First-principles data

Crystal & Space group & Theory & Result \\
\hline
CBrN & No. 59 & HSE06+D3 & unit cell volume (6 atoms) 143.8 Å³ \\
GaSc2O4 & No. 147 & r²SCAN & unit cell volume 761.0 Å³; number of formula units Z 9 \\
GaKGeO4 & No. 173 & GGA-PBEsol & unit cell volume 221.5 Å³; number of formula units Z 2 \\
MnGa2Al6 & P-62m & PET-OMat-S (machine-learned potential) & unit cell volume (9 atoms) 143.8 Å³ \\